SrPd2Zn2 [I4/mmm]
functional: DFT-r2SCAN
worst-axis ρ_0λ: 24.0 ×10⁻¹⁶ Ω m²

Li2C2N8·2H2O [P-1], at 300 K
functional: r²SCAN+rVV10
median speed of heat-carrying phonons: 3.4 km/s

BiNiIn2O6 [R3]
functional: r²SCAN+U
Ni spin moment magnitude (with SOC): 1.67 μ_B
total m_s (with SOC): 1.20 μB per formula unit

Cs3NbPo4 [I-43m]
functional: r²SCAN+rVV10
heat of formation: -0.76 eV atom⁻¹

Cd2Zn2PSeSBr [P2221]
functional: DFT-r2SCAN
shear modulus: 19 GPa
Young's modulus of elasticity: 52 GPa

Zr2AlSe [Cmcm]
functional: DFT-r2SCAN
average interband contribution to Im(ε) in the 800–2500 nm range: 21

GeTeSe [P1], at 300 K
functional: r²SCAN+rVV10
median group speed of heat-carrying modes in the direction of poorest heat conduction: 0.95 km/s
τ_median of heat carriers along the axis of smallest κ: 21 ps

Mg2Pb [Fm-3m]
functional: DFT-r2SCAN
aggregate shear modulus: 33.0 GPa
effective isotropic Young modulus Y: 78.4 GPa
orientation-averaged Poisson's ratio: 0.190
elastic stiffness c11: 80.0 GPa
elastic stiffness c12: 23.3 GPa
elastic stiffness c13: 23.3 GPa
measured: shear modulus = 28.4 GPa (Voigt average from measured stiffnesses), Young's modulus = 68.2 GPa, Poisson's ratio = 0.21, C11 = 71.7 GPa, C12 = 22.1 GPa

In2Se2S [C2/m], n-type conduction
functional: HSE06 with spin–orbit coupling
maximum PF/τ at 300 K with a Seebeck coefficient of at least 100 μV/K in magnitude: 1.7 ×10¹⁰ W/(m K² s)
maximum PF/τ at 600 K with a Seebeck coefficient of at least 100 μV/K in magnitude: 16 ×10¹⁰ W/(m K² s)

ZnTe, F_Te defect
functional: r²SCAN+rVV10 with HSE06 band edges
0–0 transition energy for electron capture starting from charge state 0: 1.56 eV
lattice reorganization energy λ (e⁻ capture, initial q = 0): 1.27 eV
mean phonon energy of the q → q − 1 electron-capture transition with q = 0: 9 meV
S (Huang–Rhys, lower bound) for e⁻ capture at q = 0: 149.1
classical electron capture barrier for charge state 0: 0.02 eV

Hf4N3 [C2/m]
functional: DFT-r2SCAN
CIE L*: 74
CIE a*: 0.00
CIE b*: 7
C* value in CIELAB color space: 7

Ni2Pt3Ga3 [P63/mcm]
functional: DFT-r2SCAN
3d-projected local density of states at the Fermi level per eV per nickel atom: 0.47
5d-projected local density of states at the Fermi level per eV per platinum atom: 0.36
4s-projected local density of states at the Fermi level per eV per gallium atom: 0.055
4p-projected local density of states at the Fermi level per eV per gallium atom: 0.22